formula & functional & remark & result \\
\hline
amorphous Zn75Sn20In5 oxide & r²SCAN+rVV10 & a learned potential made the glass; this method failed its lab check; its conductivities tend to be low & harmonic (Allen-Feldman) thermal conductivity at 600 K 0.864 W/m-K \\
non-crystalline HfO$_{2}$-Y$_{2}$O$_{3}$-La$_{2}$O$_{3}$-Al$_{2}$O$_{3}$ (molar ratio 64.9:16.9:12.2:6.1) & r²SCAN+rVV10 & a learned potential made the glass; this method failed its lab check; its conductivities tend to be low & harmonic (Allen-Feldman) thermal conductivity at 100 K 0.405 W/m-K; harmonic (Allen-Feldman) thermal conductivity at 150 K 0.556 W/m-K; harmonic (Allen-Feldman) thermal conductivity at 200 K 0.667 W/m-K; harmonic (Allen-Feldman) thermal conductivity at 250 K 0.744 W/m-K; harmonic (Allen-Feldman) thermal conductivity at 400 K 0.864 W/m-K; harmonic (Allen-Feldman) thermal conductivity at 500 K 0.900 W/m-K \\
non-crystalline In$_{2}$O$_{3}$-MgO (30.5 mol% MgO, balance In$_{2}$O$_{3}$) & r²SCAN+rVV10 & a learned potential made the glass; this method failed its lab check; its conductivities tend to be low & harmonic (Allen-Feldman) thermal conductivity at 600 K 0.894 W/m-K \\
amorphous Ge9As5In5Se81 & r²SCAN+rVV10 & a learned potential made the glass; this method failed its lab check; its conductivities tend to be low & harmonic (Allen-Feldman) thermal conductivity at 100 K 0.125 W/m-K; harmonic (Allen-Feldman) thermal conductivity at 150 K 0.131 W/m-K; harmonic (Allen-Feldman) thermal conductivity at 200 K 0.134 W/m-K; harmonic (Allen-Feldman) thermal conductivity at 250 K 0.135 W/m-K; harmonic (Allen-Feldman) thermal conductivity at 400 K 0.136 W/m-K; harmonic (Allen-Feldman) thermal conductivity at 500 K 0.137 W/m-K \\
non-crystalline S$_{40}$Sb$_{32}$As$_{28}$ & r²SCAN+rVV10 & a learned potential made the glass; this method failed its lab check; its conductivities tend to be low & harmonic (Allen-Feldman) thermal conductivity at 100 K 0.147 W/m-K; harmonic (Allen-Feldman) thermal conductivity at 150 K 0.160 W/m-K; harmonic (Allen-Feldman) thermal conductivity at 200 K 0.167 W/m-K; harmonic (Allen-Feldman) thermal conductivity at 250 K 0.170 W/m-K; harmonic (Allen-Feldman) thermal conductivity at 400 K 0.174 W/m-K; harmonic (Allen-Feldman) thermal conductivity at 500 K 0.176 W/m-K \\
non-crystalline Se$_{65}$Ge$_{18}$Sb$_{17}$ & r²SCAN+rVV10 & a learned potential made the glass; this method failed its lab check; its conductivities tend to be low & harmonic (Allen-Feldman) thermal conductivity at 600 K 0.149 W/m-K \\
non-crystalline ZrO$_{2}$-doped SiO$_{2}$ (8 mol% ZrO$_{2}$) & r²SCAN+rVV10 & a learned potential made the glass; this method failed its lab check; its conductivities tend to be low & harmonic (Allen-Feldman) thermal conductivity at 100 K 0.455 W/m-K; harmonic (Allen-Feldman) thermal conductivity at 150 K 0.623 W/m-K; harmonic (Allen-Feldman) thermal conductivity at 200 K 0.738 W/m-K; harmonic (Allen-Feldman) thermal conductivity at 250 K 0.821 W/m-K; harmonic (Allen-Feldman) thermal conductivity at 400 K 0.971 W/m-K; harmonic (Allen-Feldman) thermal conductivity at 500 K 1.03 W/m-K \\
non-crystalline Sb$_{55}$S$_{37}$Ge$_{8}$ & r²SCAN+rVV10 & a learned potential made the glass; this method failed its lab check; its conductivities tend to be low & harmonic (Allen-Feldman) thermal conductivity at 100 K 0.143 W/m-K; harmonic (Allen-Feldman) thermal conductivity at 150 K 0.153 W/m-K; harmonic (Allen-Feldman) thermal conductivity at 200 K 0.157 W/m-K; harmonic (Allen-Feldman) thermal conductivity at 250 K 0.159 W/m-K; harmonic (Allen-Feldman) thermal conductivity at 400 K 0.161 W/m-K; harmonic (Allen-Feldman) thermal conductivity at 500 K 0.162 W/m-K \\
non-crystalline B$_{60}$N$_{40}$ (mass density 2.518 g cm⁻³) & r²SCAN+rVV10 & a learned potential made the glass; this method failed its lab check; its conductivities tend to be low & harmonic (Allen-Feldman) thermal conductivity at 100 K 0.452 W/m-K; harmonic (Allen-Feldman) thermal conductivity at 150 K 0.814 W/m-K; harmonic (Allen-Feldman) thermal conductivity at 200 K 1.16 W/m-K; harmonic (Allen-Feldman) thermal conductivity at 250 K 1.47 W/m-K; harmonic (Allen-Feldman) thermal conductivity at 400 K 2.11 W/m-K; harmonic (Allen-Feldman) thermal conductivity at 500 K 2.36 W/m-K \\
amorphous Hf60Al20Zr20 oxide & r²SCAN+rVV10 & a learned potential made the glass; this method failed its lab check; its conductivities tend to be low & harmonic (Allen-Feldman) thermal conductivity at 100 K 0.416 W/m-K; harmonic (Allen-Feldman) thermal conductivity at 150 K 0.594 W/m-K; harmonic (Allen-Feldman) thermal conductivity at 200 K 0.732 W/m-K; harmonic (Allen-Feldman) thermal conductivity at 250 K 0.833 W/m-K; harmonic (Allen-Feldman) thermal conductivity at 400 K 1.00 W/m-K; harmonic (Allen-Feldman) thermal conductivity at 500 K 1.05 W/m-K \\
non-crystalline Se$_{58}$Ge$_{31}$Ga$_{11}$ & r²SCAN+rVV10 & a learned potential made the glass; this method failed its lab check; its conductivities tend to be low & harmonic (Allen-Feldman) thermal conductivity at 600 K 0.197 W/m-K \\
non-crystalline C$_{0.93}$H$_{0.07}$ (mass density 2.408 g cm⁻³) & r²SCAN+rVV10 & a learned potential made the glass; this method failed its lab check; its conductivities tend to be low & harmonic (Allen-Feldman) thermal conductivity at 600 K 2.80 W/m-K \\
non-crystalline Zn$_{0.79}$In$_{0.21}$O$_{1.105}$ & r²SCAN+rVV10 & a learned potential made the glass; this method failed its lab check; its conductivities tend to be low & harmonic (Allen-Feldman) thermal conductivity at 100 K 0.477 W/m-K; harmonic (Allen-Feldman) thermal conductivity at 150 K 0.608 W/m-K; harmonic (Allen-Feldman) thermal conductivity at 200 K 0.696 W/m-K; harmonic (Allen-Feldman) thermal conductivity at 250 K 0.754 W/m-K; harmonic (Allen-Feldman) thermal conductivity at 400 K 0.840 W/m-K; harmonic (Allen-Feldman) thermal conductivity at 500 K 0.864 W/m-K \\
non-crystalline Se$_{50}$Ge$_{34}$Te$_{16}$ & r²SCAN+rVV10 & a learned potential made the glass; this method failed its lab check; its conductivities tend to be low & harmonic (Allen-Feldman) thermal conductivity at 600 K 0.149 W/m-K \\
amorphous Ge18Se29Te27S26 & r²SCAN+rVV10 & a learned potential made the glass; this method failed its lab check; its conductivities tend to be low & harmonic (Allen-Feldman) thermal conductivity at 100 K 0.124 W/m-K; harmonic (Allen-Feldman) thermal conductivity at 150 K 0.130 W/m-K; harmonic (Allen-Feldman) thermal conductivity at 200 K 0.133 W/m-K; harmonic (Allen-Feldman) thermal conductivity at 250 K 0.135 W/m-K; harmonic (Allen-Feldman) thermal conductivity at 400 K 0.137 W/m-K; harmonic (Allen-Feldman) thermal conductivity at 500 K 0.137 W/m-K \\
non-crystalline Se$_{61}$Ge$_{39}$ & r²SCAN+rVV10 & a learned potential made the glass; this method failed its lab check; its conductivities tend to be low & harmonic (Allen-Feldman) thermal conductivity at 600 K 0.179 W/m-K \\